Simulation summary

formula & symmetry & case & method & remark & result \\
\hline
Cs2PoI6 & Fm-3m, no. 225 & - & r²SCAN+rVV10 & - & formation energy -1.01 eV/atom \\
ThRuH3 & Cmcm, no. 63 & - & DFT-r2SCAN & - & states at the Fermi level 0.14 per eV per atom \\
Y2MnNi4Sb3 & P-4m2, no. 115 & - & DFT-HSE06 & doubtful: it includes the strain energy of another functional's geometry & formation energy -0.71 eV/atom \\
NaZr2BTe2 & P-3m1, no. 164 & - & r²SCAN+rVV10 & - & volume 22.2 Å³/atom \\
Ba2V3HP6O22 & P-1, no. 2 & - & DFT-HSE06 & - & calculated band gap 3.14 eV \\
Ba12Rh5Ag & C2/m, no. 12 & - & r²SCAN+rVV10, with independent particles & - & film's extinction coefficient k at 365 nm 2.29; film's refractive index n at 365 nm 1.72 \\
cubic CeO2 (111) with a tetragonal Bi2O2Se (101) overlayer & - & - & r²SCAN+rVV10 & - & work of separation 0.442 J/m²; shortest distance across 2.37 Å; interface dipole -0.155 eV \\
Ca2(CN2)F2 & P-3m1, no. 164 & holes & HSE06 + SOC & The holes are so heavy that they may hop rather than move in bands, which the calculation assumes & highest power factor over relaxation time (300 K) 14 ×10¹⁰ W/(m K² s); highest power factor over relaxation time (600 K) 23 ×10¹⁰ W/(m K² s); highest power factor over relaxation time (900 K) 26 ×10¹⁰ W/(m K² s) \\
BaHo2ZnO5 & Pnma, no. 62 & - & DFT-r2SCAN & - & electron Frohlich coupling 2.56; electron polaron binding 159 meV; electron polaron mass 1.4 m_e; hole Frohlich coupling 3.21; hole polaron binding 200 meV; hole polaron mass 2.8 m_e \\
SrCu2O2 & I41/amd, no. 141 & - & DFT-r2SCAN & - & volume 14.6 Å³/atom \\
K2PbO2 & P-1, no. 2 & - & DFT-r2SCAN & - & electrons per atom (filled shells, K 3p) 5.9; band centre from the valence band top (filled shells, K 3p) -12.95 eV; electrons per atom (filled shells, Pb 6s) 1.5; band centre from the valence band top (filled shells, Pb 6s) -6.44 eV; electrons per atom (filled shells, Pb 6p) 1.4; band centre from the valence band top (filled shells, Pb 6p) -2.03 eV \\
Mg8Rh4B & Fd-3m, no. 227 & - & DFT-r2SCAN & - & mean phonon frequency (Mg) 219 cm-1; mean phonon frequency (Rh) 123 cm-1; mean phonon frequency (B) 514 cm-1 \\
Y2SnSb & Cmcm & - & r²SCAN+rVV10 & - & plasma frequency 2.62 eV; rms Fermi velocity 4.62 ×10⁵ m/s; resistivity times mean free path 36.0 ×10⁻¹⁶ Ω m²; lowest plasma frequency 1.96 eV; highest plasma frequency 3.47 eV; resistivity times mean free path along best axis 19.8 ×10⁻¹⁶ Ω m² \\
TlAg2IBr2 & P21/m, no. 11 & - & r²SCAN+rVV10 & - & field gradient Vzz (Tl) -4.32 ×10²¹ V/m²; field gradient's asymmetry (Tl) 0.43; field gradient Vzz (Ag) 2.78 ×10²¹ V/m²; field gradient's asymmetry (Ag) 0.45; field gradient Vzz (I) 29.8 ×10²¹ V/m²; field gradient's asymmetry (I) 0.28 \\
ordered Cs0.5Rb0.5FeCl4 & C2/m, no. 12 & - & r²SCAN+U+rVV10 & - & energy above hull 33 meV/atom; density 2.62 g/cm³ \\
La2YInC & P4/mmm, no. 123 & - & DFT-r2SCAN & - & reflectance (450 nm) 46 %; reflectance (550 nm) 51 %; reflectance (633 nm) 48 %; reflectance (650 nm) 48 % \\